Computed values

With DFT-r2SCAN, we obtain for HfTaN3 (space group Pnma, #62) a cohesive energy with spin-orbit coupling of 7.06 eV/atom.